First-principles data

According to r²SCAN, TlSe-type KInS2 (I4/mcm) has a cell volume (Z = 4) of 411.0 Å³ and a volume per atom of 25.69 Å³.
According to r²SCAN, Ti4Re2O (Fd-3m) has a cell volume of 1583 Å³, a number of formula units Z of 16 and a volume per atom of 14.13 Å³.
At the r²SCAN level, KScP$_{2}$O$_{7}$ (P2$_{1}$/c, No. 14) shows a cell volume of 625.7 Å³ and a number of atoms in the cell of 44.
At the GGA-PBEsol level, Cu3InC (Pm-3m) shows a cell volume of 63.01 Å³, a number of atoms in the cell of 5 and a volume per atom of 12.60 Å³.
At the r²SCAN level, DyPd₂Si (Pnma) shows a cell volume (16 atoms) of 278.6 Å³.
According to MACE-MPA-0+D3(BJ) (machine-learned potential), SrAcO$_{2}$I (I4mm, No. 107) has a cell volume of 246.9 Å³, a number of formula units Z of 2 and a volume per atom of 24.69 Å³.
At the GGA-PBE level, nickeline (NiAs) (P6$_{3}$/mmc, No. 194) shows a cell volume of 58.08 Å³ and a number of formula units Z of 2.
According to r2SCAN+rVV10, Cs$_{2}$HfS$_{3}$ (Cmcm, No. 63) has a cell volume of 786.0 Å³ and a number of formula units Z of 4.
At the r²SCAN level, Cs$_{2}$CoNiCl$_{6}$ (P$\bar{3}$m1, No. 164) shows a cell volume of 270.0 Å³, a number of formula units Z of 1 and a volume per atom of 27.00 Å³.
At the GGA-PBE level, UCoGa (P$\bar{6}$2m, No. 189) shows a cell volume (Z = 3) of 149.2 Å³.
At the GGA-PBEsol level, Li$_{3}$IrPd$_{2}$ (P$\bar{6}$m2, No. 187) shows a cell volume of 79.74 Å³, a number of formula units Z of 1 and a volume per atom of 13.29 Å³.
At the r²SCAN level, YAlSi (Cmcm, No. 63) shows a cell volume (12 atoms) of 263.8 Å³ and a volume per atom of 21.99 Å³.
At the GGA-PBE level, bcc Nb shows a cell volume of 36.18 Å³ and a number of atoms in the cell of 2.
At the GGA-PBEsol level, wurtzite BeTe shows a cell volume (4 atoms) of 88.13 Å³.
At the rev-vdW-DF2 level, PbGe$_{3}$STe$_{2}$Se (Pm, No. 6) shows a cell volume (Z = 1) of 212.1 Å³ and a volume per atom of 26.52 Å³.
At the MACE-MPA-0 (machine-learned potential) level, KLaZrTiO$_{6}$ (I$\bar{4}$, No. 82) shows a cell volume of 263.3 Å³, a number of formula units Z of 2 and a volume per atom of 13.17 Å³.
According to r²SCAN, zinc-blende AlAs has a cell volume (8 atoms) of 183.1 Å³.
According to SevenNet-l3i5 (machine-learned potential), Ba$_{7}$Bi$_{3}$O$_{2}$ (I4/mmm, No. 139) has a cell volume (24 atoms) of 899.6 Å³.
According to GGA-PBEsol, ZrTa$_{5}$ (Cmmm, No. 65) has a cell volume of 219.2 Å³, a number of atoms in the cell of 12 and a volume per atom of 18.27 Å³.
At the r²SCAN level, Cu$_{2}$HfSe$_{3}$ (C2/m, No. 12) shows a cell volume (24 atoms) of 501.6 Å³.
At the PET-OMat-S (machine-learned potential) level, Co$_{2}$Cu (I4/mcm, No. 140) shows a cell volume (12 atoms) of 142.1 Å³ and a volume per atom of 11.84 Å³.
According to r2SCAN+D4, K2BrCl (P-6m2) has a cell volume (4 atoms) of 165.5 Å³.
According to DFT-LDA, BaY$_{2}$S$_{3}$ (P$\bar{3}$m1, No. 164) has a cell volume (Z = 1) of 136.3 Å³ and a volume per atom of 22.71 Å³.
At the GGA-PBEsol level, HfZr2VN4 (Pmmm) shows a cell volume of 88.17 Å³ and a number of atoms in the cell of 8.